Calculated properties

At the GGA-PBE level, Ti3VS5Se3 [P3m1] (remark: another spin order may be lower) shows a magnetic moment of 0.81 μB/formula unit. At the r²SCAN level, Ir5Co [Cmmm, orthorhombic] shows a magnetic moment of 0.00 μB/formula unit. According to GGA-PBE, FeCo2Ni4Cu [Pmm2] (remark: another spin order may be lower) has a magnetic moment of 8.26 μB/formula unit. At the r2SCAN+rVV10 level, NbBiO2Cl4 [Pm, monoclinic] shows a magnetic moment of 0.00 μB/formula unit. According to r2SCAN+rVV10, CsMn2Be2As3 [R-3m] has a magnetic moment of 0.00 μB/formula unit. According to GGA-PBEsol, Co2Mo4NbTi5 [I4/mmm, tetragonal] (remark: another spin order may be lower) has a magnetic moment of 0.64 μB/formula unit. According to r2SCAN+rVV10, BeSe2O5 [C2] has a magnetic moment of 0.00 μB/formula unit. According to GGA-PBEsol, SnMnTl2Te4 [I-42m, tetragonal] has a magnetic moment of 0.00 μB/formula unit. At the rVV10 level, CoNi3Al4 [P4/mmm] (remark: other calculations of this phase find no net moment) shows a magnetic moment of 0.78 μB/formula unit. According to r²SCAN, Ca2ZnAs2 [Cmc21] has a magnetic moment of 0.00 μB/formula unit. According to r²SCAN, SnSc3O [P4/mbm, tetragonal] has a magnetic moment of 0.00 μB/formula unit. According to GGA-PBEsol, Ta2Mo2S5Te3 [P3m1, trigonal] (remark: doubtful) has a magnetic moment of 0.00 μB/formula unit. According to r²SCAN, CuCd2InSe4 [I-42m] has a magnetic moment of 0.00 μB/formula unit. At the r²SCAN level, CoBe4S5 [I-4, tetragonal] shows a magnetic moment of 0.00 μB/formula unit. At the r2SCAN+rVV10 level, Al2O2CN2 [Cmc21, orthorhombic] shows a magnetic moment of 0.00 μB/formula unit. At the PBE+U level, orthorhombic CrI2 (remark: other calculations of this phase find no net moment) shows a magnetic moment of 4.00 μB/formula unit. At the r²SCAN level, ZnPrSbO [P4/nmm, tetragonal] (remark: 4f moments left out) shows a magnetic moment of 0.00 μB/formula unit. At the r²SCAN level, NaHS [Cc] shows a magnetic moment of 0.00 μB/formula unit. At the r²SCAN level, Cs14Rb4O7 [P-3] shows a magnetic moment of 0.00 μB/formula unit. At the r2SCAN+rVV10 level, Cs2ScGaI6 [R-3] shows a magnetic moment of 0.00 μB/formula unit. According to r2SCAN+U+rVV10, Cs2MnVBr6 [Fm-3m] has a magnetic moment of 8.0 μB/formula unit. At the r²SCAN level, NiPbO2 [Imma, orthorhombic] shows a magnetic moment of 0.00 μB/formula unit. At the r2SCAN+D4 level, tetragonal LiNH2 shows a magnetic moment of 0.00 μB/formula unit. According to r²SCAN, W2ZnLa2Ba2O12 [R-3, rhombohedral] has a magnetic moment of 0.00 μB/formula unit. At the rSCAN level, AlCr2As [P21, monoclinic] (remark: another spin order may be lower) shows a magnetic moment of 3.31 μB/formula unit. At the PBEsol+SOC level, Fe2SrSb2 [P-3m1, trigonal] (remark: another spin order may be lower) shows a magnetic moment of 4.79 μB/formula unit. At the r²SCAN level, BiNa3O4 [P2/c, monoclinic] shows a magnetic moment of 0.00 μB/formula unit. According to GGA-PBE, Ni2KS2 [I4/mmm, tetragonal] has a magnetic moment of 0.00 μB/formula unit. According to r²SCAN, Sc7RhCl12 [R-3] has a magnetic moment of 0.00 μB/formula unit. According to r²SCAN, PdHfSi [Pnma, orthorhombic] has a magnetic moment of 0.00 μB/formula unit. At the r²SCAN level, Ti5B6 [Cmmm, orthorhombic] shows a magnetic moment of 0.00 μB/formula unit. At the r2SCAN+rVV10 level, Bi16WMg7Ca16 [P1, triclinic] shows a magnetic moment of 0.00 μB/formula unit.